formula & space group & method & result & experiment \\
\hline
V5RuGa2 & P-4m2, #115 & r2SCAN & energy above the convex hull 0.0 meV per atom; cohesive energy of the solid 4.78 eV atom⁻¹; density of states at the Fermi level 1.04 per eV per atom; γ_band 19.52 mJ/(mol K²); ρ 7.73 g cm⁻³ & - \\
Gd4SiCl6 & Pbam, #55 & r2SCAN+rVV10 & energy above the convex hull 12 meV per atom; cohesive energy of the solid 4.86 eV atom⁻¹; density of states at the Fermi level 0.24 per eV per atom; γ_band 6.2 mJ/(mol K²); ρ 4.25 g cm⁻³ & - \\
MgSn & R-3m, #166 & r2SCAN & energy above the convex hull 104 meV per atom; cohesive energy of the solid 2.58 eV atom⁻¹; density of states at the Fermi level 0.26 per eV per atom; γ_band 1.24 mJ/(mol K²); ρ 4.95 g cm⁻³; ΔHf (incl. SOC) -0.091 eV atom⁻¹ & - \\
Ca2CuAu & P21/m, #11 & r2SCAN & energy above the convex hull 20 meV per atom; cohesive energy of the solid 3.36 eV atom⁻¹; density of states at the Fermi level 0.55 per eV per atom; γ_band 5.24 mJ/(mol K²); ρ 5.78 g cm⁻³; ΔHf (incl. SOC) -0.501 eV atom⁻¹ & - \\
LaIrGa5 & P4/mmm, #123 & r2SCAN & energy above the convex hull 64 meV per atom; cohesive energy of the solid 4.19 eV atom⁻¹; density of states at the Fermi level 0.30 per eV per atom; γ_band 4.90 mJ/(mol K²); ρ 8.27 g cm⁻³; ΔHf (incl. SOC) -0.580 eV atom⁻¹ & - \\
MnAlGe & Pnma & r2SCAN & energy above the convex hull 136 meV per atom; cohesive energy of the solid 3.65 eV atom⁻¹; density of states at the Fermi level 0.37 per eV per atom; γ_band 2.64 mJ/(mol K²); ρ 5.91 g cm⁻³ & MnAlGe (tetragonal, P4/nmm): density 5.65 g/cm³ \\
Rb2NaGeAs2 & Ibam, #72 & r2SCAN+rVV10 & energy above the convex hull 56 meV per atom; cohesive energy of the solid 2.62 eV atom⁻¹; density of states at the Fermi level 0.24 per eV per atom; γ_band 3.48 mJ/(mol K²); ρ 3.92 g cm⁻³ & - \\
Np2S3 & Pnma, #62 & r2SCAN & energy above the convex hull 0.0 meV per atom; cohesive energy of the solid 5.70 eV atom⁻¹; density of states at the Fermi level 0.04 per eV per atom; γ_band 0.45 mJ/(mol K²); ρ 8.21 g cm⁻³; ΔHf (incl. SOC) -2.097 eV atom⁻¹ & density 8.9 g/cm³ (orthorhombic) \\